Simulation summary

[DFT-PBEsol] W3Ge2Si4 in Fmm2: conventional cell volume = 500.0 Å³, number of formula units Z = 4, volume per atom = 13.89 Å³
[GFN1-xTB (tight binding)] titanium nitride (Ti₄N₅) in I4/m, tetragonal: cell volume V (Z = 2) = 168.8 Å³, volume per atom = 9.380 Å³
[r2SCAN+D3] Sr3Ga3TaSi2O14 in P321: cell volume = 300.2 Å³, number of atoms in the cell = 23
[PET-MAD-S 1.6+D3(BJ) (machine-learned potential)] CdI2-type Se₂Sn: volume of the conventional unit cell = 78.28 Å³, number of atoms in the cell = 3
[DFT (r2SCAN)] Co3Ir2 in C2/m: unit cell volume = 125.0 Å³, number of formula units Z = 2
[MACE-MPA-0 (machine-learned potential)] zirconium molybdenum iridium silicide (ZrMoIr₂Si₂) in Pmn2₁, orthorhombic: cell volume V = 181.2 Å³, number of atoms in the cell = 12
[r2SCAN+rVV10] Ag₈Hg₃RhSe₈Sn₄Te₈ in C2, monoclinic: cell volume (64 atoms) = 1903 Å³, volume per atom = 29.74 Å³
[revTPSS] Ti in Fm3̄m, cubic: unit-cell volume (4 atoms) = 67.71 Å³
[hybrid DFT (HSE06)] Mg5Zn in P-6m2: unit-cell volume = 129.2 Å³, number of atoms in the cell = 6, volume per atom = 21.53 Å³
[DFT-PBEsol] keatite (O₂Si) in P4₃2₁2, tetragonal: cell volume = 516.2 Å³, number of formula units Z = 12
[DFT-PBEsol] AlB2-type B₂Cr in P6/mmm, hexagonal: unit cell volume (3 atoms) = 22.18 Å³
[DFT (LDA)] mercury zinc telluride (HgZn₃Te₄) in P3m1, trigonal: unit cell volume = 231.3 Å³, number of formula units Z = 1
[DFT (r2SCAN)] magnesium aluminum sulfide (MgAlS₄) in P1̄, triclinic: cell volume (Z = 2) = 216.4 Å³
[DFT (LDA)] zirconium tin telluride (ZrSnTe₄) in P3̄m1, trigonal: unit-cell volume (Z = 1) = 173.0 Å³
[DFT-PBE] MnNbP2 in P-3m1: unit cell volume (Z = 1) = 57.93 Å³
[DFT-PBE] La-Ni-Li compound LaNiLi in P6̄2m, hexagonal: unit cell volume (Z = 3) = 187.1 Å³